Calculated properties

| Crystal | Space group | System | Theory | Remark | Result |
|---|---|---|---|---|---|
| Sc3Rh2Ga9 | Immm | - | DFT-r2SCAN | - | average QTAIM atomic volume of Sc 11.8 Å³; average QTAIM atomic volume of Rh 19.2 Å³; average QTAIM atomic volume of Ga 17.2 Å³ |
| Bi2InTaO7 | Imma | (011) surface | DFT-r2SCAN | perhaps lowered by a distortion | surface formation energy 0.78 J/m^2 |
| chalcopyrite ZnGeP2 | - | substitutional aluminum impurity at the zinc site (Al_Zn), at the allowed chemical potentials that minimize its formation energy | r2SCAN with HSE06 band edges | further charges may be stable | E_f(q = +1, E_F = E_VBM) -0.65 eV; E_f(q = 0, E_F = E_VBM) 1.21 eV |
| Ni3(BO3)2 | No. 58 | - | PBE0 | - | E_f -1.98 eV atom⁻¹ |